Calculated properties

formula	space group	functional	result
tetragonal Y2CoCuC	P4/mmm	PET-OMat-S (machine-learned potential)	cell volume V (Z = 1) 87.73 Å³
α-cristobalite-like CO2	-	TM	volume of the unit cell (Z = 4) 89.63 Å³; volume per atom 7.469 Å³
monoclinic K2N2F	C2/m	r²SCAN+rVV10	cell volume V (Z = 2) 178.1 Å³; volume per atom 17.81 Å³
hexagonal Cs2Te	P6_3/mmc	PET-OMAD-S+D3(BJ) (machine-learned potential)	conventional cell volume (6 atoms) 251.8 Å³
tetragonal Zn3SeTe2	I-4m2	Stillinger-Weber (force field)	cell volume V (12 atoms) 318.0 Å³
NiRu3Co4	C222	r²SCAN+rVV10	unit-cell volume 190.4 Å³; number of formula units Z 2
3R-CuScO2	-	DFT-PBE	volume of the unit cell (hexagonal axes, 12 atoms) 156.2 Å³
orthorhombic MoO2Cl2	Pmm2	r²SCAN+rVV10	unit cell volume 118.7 Å³; number of formula units Z 1
HfZrVTiO8	Pm	DFT-PBEsol	volume of the unit cell 218.3 Å³; number of atoms in the cell 12
monoclinic In2GaN3	Cm	TPSS	conventional cell volume (Z = 4) 346.0 Å³
monoclinic NiPtSi2Se2	Pm	r²SCAN+rVV10	conventional cell volume 101.2 Å³; number of atoms in the cell 6
L12 LaSn3	Pm-3m	PBEsol+U	volume of the unit cell (4 atoms) 106.1 Å³
orthorhombic NbMo3	Cmmm	DFT (r2SCAN)	unit-cell volume 129.2 Å³; number of formula units Z 2; volume per atom 16.16 Å³
rhombohedral CsSbF6	R-3	DFT (r2SCAN)	unit cell volume (hexagonal axes, Z = 3) 434.2 Å³
Mn5Co2Al	Pmn21	DFT (r2SCAN)	unit cell volume (Z = 2) 208.5 Å³
Hf3ZrO	P3m1	DFT-PBEsol	unit cell volume 90.10 Å³; number of atoms in the cell 5